r²SCAN predicts that wurtzite-derived Mg<sub>2</sub>SbN<sub>3</sub> has an isochoric heat capacity (50 K) of 10.8 J/(mol K), an isochoric heat capacity (100 K) of 36.0 J/(mol K), an isochoric heat capacity (200 K) of 81.0 J/(mol K), an isochoric heat capacity (298 K) of 108.0 J/(mol K), an isochoric heat capacity (600 K) of 136.2 J/(mol K) and an isochoric heat capacity (1000 K) of 144.6 J/(mol K). r²SCAN predicts that Ba3Lu4O9 in R3 has an isochoric heat capacity (50 K) of 93 J/(mol K), an isochoric heat capacity (100 K) of 190 J/(mol K), an isochoric heat capacity (200 K) of 296 J/(mol K), an isochoric heat capacity (298 K) of 341 J/(mol K), an isochoric heat capacity (600 K) of 382 J/(mol K) and an isochoric heat capacity (1000 K) of 392 J/(mol K). r²SCAN predicts that Ca<sub>3</sub>Ga<sub>2</sub>Sn<sub>2</sub>SiO<sub>12</sub> in I4<sub>1</sub>/acd, tetragonal has an isochoric heat capacity (50 K) of 38 J/(mol K), an isochoric heat capacity (100 K) of 136 J/(mol K), an isochoric heat capacity (200 K) of 286 J/(mol K), an isochoric heat capacity (298 K) of 368 J/(mol K), an isochoric heat capacity (600 K) of 456 J/(mol K) and an isochoric heat capacity (1000 K) of 482 J/(mol K). r²SCAN predicts that ZnScGaO4 in Imma has an isochoric heat capacity (50 K) of 14.7 J/(mol K), an isochoric heat capacity (100 K) of 48.3 J/(mol K), an isochoric heat capacity (200 K) of 104.3 J/(mol K), an isochoric heat capacity (298 K) of 133.7 J/(mol K), an isochoric heat capacity (600 K) of 162.4 J/(mol K) and an isochoric heat capacity (1000 K) of 170.1 J/(mol K). r²SCAN gives AlTiN<sub>2</sub> in P4/mmm, tetragonal an isochoric heat capacity (50 K) of 2.4 J/(mol K), an isochoric heat capacity (100 K) of 17.6 J/(mol K), an isochoric heat capacity (200 K) of 50.4 J/(mol K), an isochoric heat capacity (298 K) of 70.4 J/(mol K), an isochoric heat capacity (600 K) of 90.8 J/(mol K) and an isochoric heat capacity (1000 K) of 96.4 J/(mol K). r²SCAN gives CuSeO<sub>4</sub> in P-1, triclinic an isochoric heat capacity (50 K) of 22.2 J/(mol K), an isochoric heat capacity (100 K) of 49.8 J/(mol K), an isochoric heat capacity (200 K) of 87.0 J/(mol K), an isochoric heat capacity (298 K) of 108.6 J/(mol K), an isochoric heat capacity (600 K) of 135.6 J/(mol K) and an isochoric heat capacity (1000 K) of 144.0 J/(mol K). r2SCAN+rVV10 gives CuTa<sub>2</sub>F<sub>12</sub> in P-1, triclinic an isochoric heat capacity (50 K) of 78 J/(mol K), an isochoric heat capacity (100 K) of 166 J/(mol K), an isochoric heat capacity (200 K) of 260 J/(mol K), an isochoric heat capacity (298 K) of 304 J/(mol K), an isochoric heat capacity (600 K) of 352 J/(mol K) and an isochoric heat capacity (1000 K) of 366 J/(mol K). r²SCAN predicts that Cr<sub>3</sub>B<sub>2</sub> in P4/mbm, tetragonal has an isochoric heat capacity (50 K) of 4.0 J/(mol K), an isochoric heat capacity (100 K) of 27.0 J/(mol K), an isochoric heat capacity (200 K) of 68.0 J/(mol K), an isochoric heat capacity (298 K) of 90.5 J/(mol K), an isochoric heat capacity (600 K) of 114.0 J/(mol K) and an isochoric heat capacity (1000 K) of 120.5 J/(mol K). r²SCAN gives CsBiMo<sub>2</sub>O<sub>8</sub> in P-3, trigonal an isochoric heat capacity (50 K) of 95 J/(mol K), an isochoric heat capacity (100 K) of 149 J/(mol K), an isochoric heat capacity (200 K) of 205 J/(mol K), an isochoric heat capacity (298 K) of 235 J/(mol K), an isochoric heat capacity (600 K) of 276 J/(mol K) and an isochoric heat capacity (1000 K) of 290 J/(mol K). r²SCAN predicts that Rb<sub>3</sub>BiO<sub>3</sub> in P2<sub>1</sub>3, cubic has an isochoric heat capacity (50 K) of 73.5 J/(mol K), an isochoric heat capacity (100 K) of 114.8 J/(mol K), an isochoric heat capacity (200 K) of 145.6 J/(mol K), an isochoric heat capacity (298 K) of 158.2 J/(mol K), an isochoric heat capacity (600 K) of 169.4 J/(mol K) and an isochoric heat capacity (1000 K) of 172.9 J/(mol K). r²SCAN predicts that NaGaO<sub>2</sub> in R-3m, rhombohedral has an isochoric heat capacity (50 K) of 6.4 J/(mol K), an isochoric heat capacity (100 K) of 28.0 J/(mol K), an isochoric heat capacity (200 K) of 62.4 J/(mol K), an isochoric heat capacity (298 K) of 78.8 J/(mol K), an isochoric heat capacity (600 K) of 93.6 J/(mol K) and an isochoric heat capacity (1000 K) of 97.6 J/(mol K). r²SCAN gives Ba<sub>2</sub>AuScO<sub>4</sub> in P4/mmm, tetragonal an isochoric heat capacity (50 K) of 53.6 J/(mol K), an isochoric heat capacity (100 K) of 101.6 J/(mol K), an isochoric heat capacity (200 K) of 149.6 J/(mol K), an isochoric heat capacity (298 K) of 170.4 J/(mol K), an isochoric heat capacity (600 K) of 190.4 J/(mol K) and an isochoric heat capacity (1000 K) of 196.0 J/(mol K).